Calculated properties

Crystal  Space group  System  Method  Remark  Seebeck coefficient at 300 K (doping 1e+18 per cm³) [μV/K]  Seebeck coefficient at 300 K (doping 1e+19 per cm³) [μV/K]  Seebeck coefficient at 300 K (doping 1e+20 per cm³) [μV/K]  Seebeck coefficient at 300 K (doping 1e+21 per cm³) [μV/K]
K$_{2}$NaTlF$_{6}$  Fm-3m  valence-band holes  r²SCAN + spin-orbit coupling  The holes are so heavy that they may hop rather than move in bands, which the calculation assumes  880  682  484  286